formula  experiment  functional  remark  electron barrier [eV]  hole barrier [eV]
ZrCr2/CdTe(001) contact  -  r²SCAN with HSE06 band edges  this method failed its lab check  0.50  0.75
Rh on N-terminated diamond(001)  -  r²SCAN with HSE06 band edges  this method failed its lab check  2.93  2.36
HfSi2/Ga2AsP(001) contact  -  r²SCAN with HSE06 band edges  this method failed a lab check: a barrier's change between two contacts on one III–V crystal; this method failed a lab check: a barrier's change between two nitrides or other such compounds on Si or Ge  1.15  0.66
W/6H-SiC(000-1) contact  W on SiC (6H): Schottky barrier for electrons = 0.84 eV (445 K, n-type), Schottky barrier for holes = 1.67 eV (473 K, p-type)  r²SCAN with HSE06 band edges  this method failed its lab check  1.10  1.81